Simulation summary

DFT (PBEsol) run on LaNiSiN in #129 finished: E_f = -1.17 eV atom⁻¹
r2SCAN+U run on Li2Tl2NiF6 in R-3m finished: E_f = -2.42 eV atom⁻¹